{"formula": "tetragonal TaFe2B2", "sg": "I4/mmm, no. 139", "xc": "r²SCAN", "occupation n_5d per Ta atom": 3.9, "normalized first moment of the occupied Ta 5d projected density of states about EF [eV]": -3.82, "occupation n_3d per Fe atom": 6.7, "normalized first moment of the occupied Fe 3d projected density of states about EF [eV]": -3.29, "occupation n_2p per B atom": 2.8, "normalized first moment of the occupied B 2p projected density of states about EF [eV]": -4.79}
{"formula": "monoclinic AsP2", "sg": "C2/m, no. 12", "xc": "r2SCAN+rVV10", "spectral reflectance R(λ) at 450 nm [%]": 36, "spectral reflectance R(λ) at 550 nm [%]": 34, "spectral reflectance R(λ) at 633 nm [%]": 34, "spectral reflectance R(λ) at 650 nm [%]": 33}
{"formula": "cubic GdCu4In", "sg": "F-43m, no. 216", "case": "hafnium dopant on a gadolinium site, 1-in-4 replacement", "xc": "GGA-PBEsol", "remark": "doubtful", "total spin moment ms of the cell [μ_B]": 21.18, "largest local spin magnetic moment μ_spin [μ_B]": 6.800}
{"formula": "CuSnGeO5", "sg": "C2/c", "xc": "r²SCAN", "density ρ [g/cm³]": 5.815, "mean nearest-neighbour distance [angstrom]": 1.829, "a [angstrom]": 6.075, "lattice parameter b [angstrom]": 9.121, "unit-cell edge length c [angstrom]": 7.459, "β (conventional cell) [°]": 112.3}